DFT results

| Crystal | Symmetry | Case | Functional | Remark | Result |
|---|---|---|---|---|---|
| CaLa2Se3 (calcium lanthanum selenide) | P-3m1, no. 164 | (10-12) surface plane, top layer CaLa2Se3, then CaLa2Se3 | r2SCAN+rVV10 | - | average surface stress (f_xx + f_yy)/2 (positive in tension) 1.1 N/m |
| ZnGa3ON3 | P1 | F on O's site, site 1a at 0.48 0.48 0.7 | HSE06 | - | (+1/0) thermodynamic transition level above the valence band edge 2.58 eV; (+1/0) thermodynamic transition level below the conduction band edge 0.03 eV |
| MgHg2S3 (magnesium mercury sulfide) | Cmc2_1, no. 36 | - | r2SCAN and r2SCAN+rVV10 | signs depend on the cell's orientation | electro-optic coefficient r33 -9.70 pm/V; electro-optic coefficient r23 5.58 pm/V; electro-optic coefficient r42 4.11 pm/V; electro-optic coefficient r51 3.68 pm/V; electro-optic coefficient r13 3.39 pm/V |
| fcc Pt(111) deposited on cubic HfB12(111), coincidence cell 2 | - | - | r2SCAN+rVV10 | - | work of separation per unit area 5.04 J/m2; minimum distance across the interface d_min 2.02 Å; ΔΦ (Pt relative to HfB12) 0.370 eV |
| MnCo3Al2 | P4/mmm | - | r2SCAN | - | theoretical band-gap energy 0.00 eV |
| a-Nb0.8Mg0.2O1.6N0.4 on GaN | - | - | r2SCAN with hybrid band edges | a learned potential made the glass | ΔE_v (GaN relative to Nb0.8Mg0.2O1.6N0.4) 0.242 eV |
| CoTeSe2 | C2/m, no. 12 | - | r2SCAN | - | density of states at the Fermi level with spin-orbit coupling 0.38 per eV per atom |
| LiSnN (lithium tin nitride) | C2/m, no. 12 | - | r2SCAN+rVV10 | - | V_zz at the Li nucleus 0.15 ×10²¹ V/m²; EFG asymmetry (Li) 0.35; Li quadrupolar coupling magnitude 0.147 MHz; highest zero-field quadrupole resonance frequency of the Li nuclei 0.075 MHz; V_zz at the Sn nucleus -23.4 ×10²¹ V/m²; EFG asymmetry (Sn) 0.38 |